crystal	space group	theory	unit cell volume [Å³]	number of formula units Z	volume per atom [Å³]
Sn2CO2	I-4m2	PBE+D3(BJ)	144.8	2	14.48